Calculated properties

Rb2LiAlF6 in R3 | r2SCAN meta-GGA | unit cell volume (hexagonal axes) 490.8 Å³ | number of atoms in the cell 30